{"formula": "HfGe2", "sg": "Cmcm", "case": "at 300 K", "xc": "r2SCAN", "50% quantile of the κL-weighted phonon frequency distribution [cm^-1]": 90, "90% quantile of the κL-weighted phonon frequency distribution [cm^-1]": 158}
{"formula": "orthorhombic AgBaGeIn2", "sg": "Imm2", "xc": "HSE06", "heat of formation [eV/atom]": -0.39}
{"formula": "tetragonal GdNaO4Ti", "sg": "P4/nmm", "xc": "r²SCAN and HSE06", "frequency of the strongest IR mode [cm^-1]": 326, "intensity of the strongest IR band [km/mol]": 2385, "total IR intensity [km/mol]": 7276, "highest LO frequency of the IR-active modes [cm^-1]": 912}
{"formula": "orthorhombic In5Pd6Ti", "sg": "Cmmm", "xc": "r2SCAN", "nearest-neighbour Ti–Pd distance [Å]": 2.73, "nearest-neighbour Pd–In distance [Å]": 2.76}
{"formula": "monoclinic Cl6RbVZn", "sg": "C2", "xc": "r²SCAN+U+rVV10 shifted to the HSE06 gap", "n at 589 nm along the indicatrix axis 23° from the crystallographic c axis": 1.74, "n(589 nm) at 24° from the a axis": 1.78, "real part of the refractive index at 589 nm with the electric field 6° off the b axis": 1.78}
{"formula": "orthorhombic MgRh3Zr2", "sg": "Cmmm", "xc": "r2SCAN", "nearest-neighbour Zr–Rh distance [Å]": 2.73, "nearest-neighbour Mg–Rh distance [Å]": 2.80}
{"formula": "rhombohedral CuLa2Te", "sg": "R-3m", "case": "(10-14) face", "xc": "r2SCAN", "surface energy per unit area [J m-2]": 0.55}
{"formula": "Si", "case": "interstitial Fe (Fe_{i}) diffusion, +1 charge state, unpaired electrons: 3", "xc": "RPA+ on HSE06's orbitals", "remark": "The lowest form's or the saddle's largest moves, in the smaller cell and then in HSE06, add up to over 0.8 Å, so HSE06's value is less sure", "Em (3D) [eV]": 0.64}
{"formula": "monoclinic Mo3Se8W", "sg": "Cm", "xc": "LDA", "remark": "doubtful: it includes the strain energy of another functional's geometry", "energy relative to the R3m ordering [meV/atom]": -0.107}
{"formula": "HfTi3O8", "sg": "P422", "xc": "r2SCAN", "median photon energy of the optical transitions [eV]": 6.356}
{"formula": "monoclinic Cu5MnO4", "sg": "C2/m", "xc": "r²SCAN+U", "theoretical electronic band gap [eV]": 0.00}
{"formula": "tetragonal Cl6MoTl2", "sg": "I4/mmm", "xc": "r²SCAN+U+rVV10", "slope of Eg versus pressure [meV/GPa]": -86.5, "theoretical derivative of the band gap with respect to ln V [eV]": 2.10, "theoretical hydrostatic deformation potential of the lowest direct gap (dE/d ln V) [eV]": 1.05, "fractional change in magnetic moment per fractional change in volume": 0.05, "bulk modulus of elasticity [GPa]": 24.3}
{"formula": "Fm-3m Rh(111) on P-3m1 CaMg2Sb2(0001)", "xc": "r²SCAN+rVV10", "remark": "this method failed a lab check: work of separation", "W_sep [J m-2]": 2.25}
{"formula": "tetragonal Pt4Rh5V4", "sg": "I4/m", "xc": "r2SCAN", "PDOS(EF) of vanadium 3d orbitals per eV per atom of V": 1.18, "PDOS(EF) of rhodium 4d orbitals per eV per atom of Rh": 0.62, "PDOS(EF) of platinum 5d orbitals per eV per atom of Pt": 0.41}
{"formula": "tetragonal InMgPd4Sc2", "sg": "P4/mmm", "xc": "r2SCAN", "electric field gradient (EFG) Vzz at magnesium nuclei [×10²¹ V/m²]": 0.15, "quadrupole asymmetry parameter for magnesium": 0.00, "absolute value of eQV_zz/h at the magnesium nucleus [MHz]": 0.740, "highest NQR transition frequency for Mg [MHz]": 0.222, "electric field gradient (EFG) Vzz at palladium nuclei [×10²¹ V/m²]": 1.65, "quadrupole asymmetry parameter for palladium": 0.61}
{"formula": "cubic ReV", "sg": "Pm-3m", "xc": "r2SCAN", "unscreened free-electron (Drude) plasma energy [eV]": 5.47, "energy of the lowest-lying plasmon [eV]": 12.39, "total solar absorptance of an opaque surface [%]": 38, "luminous transmittance of a 10 nm thick film [%]": 16, "mean interband ε″ (800–2500 nm)": 59}
{"formula": "orthorhombic CmTiMoO6", "sg": "Pna21", "xc": "r²SCAN+U, with HSE06's ε∞", "max. Gamma-point phonon frequency (incl. LO/TO splitting) [cm^-1]": 838, "maximum principal refractive index n_max": 2.42}
{"formula": "Y2Mo3O12", "sg": "Pba2", "case": "Co on Mo's site, site 4c at 0.2 0.51 0.09", "xc": "r²SCAN with HSE06 band edges", "remark": "further charges may be stable", "PL band width W(300 K) for hole capture by the -2 state [eV]": 0.67}
{"formula": "trigonal HgPdS4V2", "sg": "P312", "xc": "PET-MAD-S 1.6 (machine-learned potential)", "heat of formation [eV/atom]": -0.84}
{"formula": "monoclinic CoCs2F12Ni3", "sg": "C2/m", "xc": "r²SCAN+U", "mean atomic volume [A^3/atom]": 14.8}
{"formula": "orthorhombic OOsSc3", "sg": "Cmcm", "case": "189Os Mössbauer spectrum", "xc": "r2SCAN", "Os IS (vs. 189Ir source) [mm/s]": -1.67}
{"formula": "BaMg5Bi4", "sg": "P-3m1", "case": "Pr on Ba's site, in the growth that favours it most", "xc": "r²SCAN+rVV10 with HSE06 band edges", "E_form (EF at midgap) [eV]": -0.18}
{"formula": "C3GaTi4 MAX phase", "xc": "anisotropic Eliashberg theory in r²SCAN", "anisotropic Eliashberg Tc with the r2SCAN functional (incl. SOC correction, if any) [K]": 0.0}
{"formula": "hexagonal Al3Au2Hf3Rh", "sg": "P-62m", "xc": "r2SCAN", "450 nm reflectance [%]": 46, "550 nm reflectance [%]": 46, "633 nm reflectance [%]": 51, "650 nm reflectance [%]": 52}